First-principles data

We ran r2SCAN on Ba2InO3Br [P4/nmm, no. 129] and found that its isochoric heat capacity (50 K) is 55.3 J/(mol K), its isochoric heat capacity (100 K) is 102.9 J/(mol K), its isochoric heat capacity (200 K) is 142.1 J/(mol K), its isochoric heat capacity (298 K) is 156.8 J/(mol K), its isochoric heat capacity (600 K) is 169.4 J/(mol K) and its isochoric heat capacity (1000 K) is 172.9 J/(mol K).
We ran r2SCAN on NiRhP [P4/nmm, no. 129] and found that its isochoric heat capacity (50 K) is 12.6 J/(mol K), its isochoric heat capacity (100 K) is 35.4 J/(mol K), its isochoric heat capacity (200 K) is 58.5 J/(mol K), its isochoric heat capacity (298 K) is 66.3 J/(mol K), its isochoric heat capacity (600 K) is 72.6 J/(mol K) and its isochoric heat capacity (1000 K) is 74.1 J/(mol K).